| crystal | space group | theory | result |
|---|---|---|---|
| lanthanum oxyfluoride (101) on a magnesium stannide (111) substrate | - | r2SCAN+rVV10 | work of separation W$_{sep}$ 0.89 J/m²; minimum interfacial distance 1.97 Å; interfacial dipole shift -0.97 eV |
| Br2 Nb1 Se2 | C2/m, #12 | r2SCAN+rVV10 | E$_{form}$ -0.90 eV per atom |